DFT results

Sc$_{2}$Pt$_{2}$Al [Immm]
functional: r2SCAN
G: 48.1 GPa
tensile modulus: 129 GPa
Poisson's ratio: 0.35
crystallographic density D$_{x}$: 9.24 g/cm^3
hydrostatic bulk modulus: 137 GPa
universal anisotropy index A^U: 1.8

HgZnTe$_{2}$(100) surface [Pmc2$_{1}$], outermost layer ZnTe, subsurface HgTe, from the bulk band edges
functional: r²SCAN+rVV10
surface ionization potential (IP): 5.10 eV

GaGe2Si4As [R3m], temperature: 300
functional: HSE06
lattice thermal conductivity along the most conductive direction at 300 K from the Boltzmann transport equation with HSE06: 60.58 W/m·K
mean phonon thermal conductivity κ$_{ph}$ at 300 K for isotopically pure material (Boltzmann transport, HSE06): 60.46 W/m·K
fraction of the scattering of heat-carrying phonons arising from four-phonon (4ph) processes in an HSE06 Boltzmann transport calculation at 300 K: 9.2 %
Λ$_{50}$ at 300 K (phonon BTE, HSE06): 257.2 nm
κ$_{ph}$(300 K) along a from HSE06 Boltzmann transport calculations: 60.58 W/m·K
b-axis lattice thermal conductivity at 300 K (HSE06, phonon BTE): 60.58 W/m·K

SrTcF6 [R-3m]
functional: r2SCAN
valence-band hole effective mass within the ab plane: 12 mₑ
hole effective mass along c: 27 mₑ

LiAsSe2 [Cc]
functional: r2SCAN
n(As 4s) per atom summed over filled states: 1.8
As 4s-band center vs. VBM (occupied states): -10.51 eV
n(As 4p) per atom summed over filled states: 2.9
n(Se 4p) per atom summed over filled states: 4.6
Se 4p-band center vs. VBM (occupied states): -2.29 eV

LaAsO4 [I41/a]
functional: HSE06
calculated largest eigenvalue gap in the neighborhood of the Fermi level: 6.353 eV
calculated HOMO-LUMO energy gap ΔE$_{HL}$: 6.353 eV

MoO$_{2}$F$_{2}$ [P6$_{3}$]
functional: r²SCAN+rVV10
bulk modulus B$_{0}$: 15 GPa

Si(001)/Er$_{3}$Si$_{5}$(11-21) heterointerface with N atoms occupying Si sites, 1.69 x 10^14 cm^-2
functional: r2SCAN
remark: another sort of site lies lower; a lone dopant may differ; an idealized interface; this method failed its lab check
energy difference, interfacial interstitial minus principal interface site: -0.90 eV
energy at the Si site in the second atomic layer of Er$_{3}$Si$_{5}$ relative to the main interface site: 0.59 eV
substitutional site energy on the Si site at the interface, relative to the main interface site: 0.00 eV
E(Si site, bulk Er$_{3}$Si$_{5}$) − E(main interface site): 0.81 eV
interstitial site energy in the bulk-like region of Er$_{3}$Si$_{5}$, referenced to the main interfacial site: 0.48 eV

Mg$_{2}$Si(110) [Fm-3m] deposited on InSb(110) [F-43m]
functional: r²SCAN+rVV10 with HSE06 band edges
valence band offset (Mg$_{2}$Si relative to InSb): -0.227 eV

MgAl$_{2}$C$_{2}$(10-11) [P-3m1] contacted by Nb$_{2}$C(100) [Pnma]
functional: r²SCAN+rVV10 with HSE06 band edges
remark: this method failed a lab check: a barrier's change between two metals on one substrate
Φ$_{Bn}$: 1.38 eV
Φ$_{Bp}$: 1.15 eV

Cu$_{2}$BeSiS$_{4}$ [I-42m], Cr$_\text{Cu}$ center
functional: r²SCAN with HSE06 band edges
remark: further charges may be stable
emission FWHM at 300 K for electron capture in charge state +1: 0.27 eV

WFeBi$_{2}$ [C2/m]
functional: r²SCAN+rVV10
maximum local magnetic moment: 2.65 Bohr magnetons
magnetisation μ$_{0M}$: 0.00 T
magnitude of the spin polarization at the Fermi level: 0.00 %